Calculated properties

Formula & Space group & Case & Method & Remark & Lattice thermal conductivity (a) [W/(m K)] & Lattice thermal conductivity (b) [W/(m K)] & Lattice thermal conductivity (c) [W/(m K)] \\
\hline
MnZrSe4 & C2/m & at 300 K & r2SCAN+rVV10 & metallic, and in good metals electrons carry most of the heat; the lattice part leaves out scattering by electrons, so may be too high & 1.9 & 7.1 & 4.4 \\